Al2NP (space group R3m)
functional: PET-OMat-S+D3(BJ) (machine-learned potential)
unit cell volume (hexagonal axes, 12 atoms): 177.4 Å³

Na₄SiSe₄ (space group P4̄3n)
functional: r2SCANh
unit cell volume: 1773 Å³
number of formula units Z: 8
volume per atom: 24.62 Å³

La₂NiIr (space group Fm3̄m)
functional: r2SCAN meta-GGA
unit cell volume: 361.1 Å³
number of atoms in the cell: 16

InAl₂N₃ (space group P3m1)
functional: GGA-PBE
unit cell volume (6 atoms): 74.07 Å³
volume per atom: 12.35 Å³

NbRhAl₂ (space group Cmmm)
functional: r2SCAN meta-GGA
unit cell volume: 119.3 Å³
number of formula units Z: 2

RuRh₃Ga₄ (space group P4/mmm)
functional: revTPSS
unit cell volume: 107.3 Å³
number of formula units Z: 1

LaMoN₃ (space group Pbcm)
functional: r2SCAN meta-GGA
unit cell volume (Z = 4): 297.2 Å³

MnFe₂Br₈ (space group C2/m)
functional: r2SCAN+U+rVV10
unit cell volume: 664.4 Å³
number of atoms in the cell: 22

Pt₄Cu (space group I4/mmm)
functional: EAM (force field)
unit cell volume (Z = 2): 141.7 Å³
volume per atom: 14.17 Å³

PdSi₃ (space group Pmmn)
functional: r2SCAN meta-GGA
unit cell volume (Z = 2): 118.7 Å³
volume per atom: 14.83 Å³

Mg₃CdS₄ (space group Pm3̄m)
functional: r2SCAN meta-GGA
unit cell volume: 147.1 Å³
number of atoms in the cell: 8

ZnTe (space group P6₂22)
functional: r2SCAN+rVV10
unit cell volume: 152.9 Å³
number of formula units Z: 3
volume per atom: 25.48 Å³